First-principles data

formula & functional & calculated smallest direct gap [eV] \\
\hline
stannite CuZn$_{2}$InS$_{4}$ & HISS & 2.579 \\